{"formula": "monoclinic NiRhCu₂", "sg": "C2/m", "xc": "DFT-r2SCAN", "3d orbital population per Ni atom (occupied states)": 8.8, "normalized first moment of the occupied Ni 3d projected density of states about E_F [eV]": -1.70, "4d orbital population per Rh atom (occupied states)": 8.4, "normalized first moment of the occupied Rh 4d projected density of states about E_F [eV]": -2.80, "3d orbital population per Cu atom (occupied states)": 9.7, "normalized first moment of the occupied Cu 3d projected density of states about E_F [eV]": -2.78}